DFT results

Q: What does r2SCAN give for Pd9InAl2 in P4/mmm?
A: The worst-axis ρ0λ is 11.4 ×10⁻¹⁶ Ω m².

Task: estimate the r2SCAN result for NbCrFe in Imma, #74 (remark: metallic, and in good metals electrons carry most of the heat).
Answer: Pugh's ratio B/G 2.38, P-wave velocity VP 6.03 km/s, transverse wave speed cT 3.13 km/s, mean acoustic wave velocity 3.50 km/s, Debye temp. 436 K and lower limit of lattice thermal conductivity 1.2 W/(m K)